DFT results

compound, space group, method, unit-cell volume [Å³], number of formula units Z
B2 TiPt, "Pm3̄m, no. 221", PET-OMat-S (machine-learned potential), 32.05, 1